Within r2SCAN, Ca₃Zn (space group Cmcm) is found to have a volume of the conventional unit cell (16 atoms) of 550.5 Å³.
B3 BeTe was studied in r2SCAN, where its volume of the unit cell (8 atoms) equals 180.8 Å³.
Within LDA, ordered Sn₀.₃₇₅Si₀.₆₂₅ (space group Pm) is found to have a cell volume V (8 atoms) of 194.7 Å³ and a volume per atom of 24.34 Å³.
Ag₃CsDy₂Te₅ (space group Cmcm) was studied in r2SCAN+rVV10, where its unit cell volume (44 atoms) equals 1354 Å³.